Calculated properties

At the G0W0@HSE06 level, tetragonal AgZn₂AlTe₄ (space group I4̄2m) shows an excess of the least direct gap over the band gap by G0W0 from HSE06 of 0.00 eV.